Simulation summary

| crystal | symmetry | case | theory | result |
|---|---|---|---|---|
| shandite-type Ni3In2S2 | - | - | DFT-r2SCAN | E_f -0.50 eV per atom |
| GdPd5In4 | #83 | - | DFT-r2SCAN | largest local moment 7.07 Bohr magnetons; spontaneous magnetization 0.46 T; spin polarization ratio at the Fermi energy (absolute value) 4 %; FM stabilisation energy against the most favourable competing order 1 meV per magnetic atom |
| BiAlS3 | #156 | 2D form, 1 monolayer | MACE-MPA-0+D3(BJ) (machine-learned potential) | cleavage energy 0.29 J m-2 |
| RbHf2Se6 | #71 | - | r2SCAN+rVV10 | magnetic moment 0.00 μB/atom |